rhombohedral ZrMo6S8 (R-3, #148) by HSE06 → calculated band gap Eg 0.64 eV